At the r2SCAN+U level, Ti$_{4}$CaO$_{8}$ (P$\bar{1}$) shows an electron band mass of 2.10 m_0.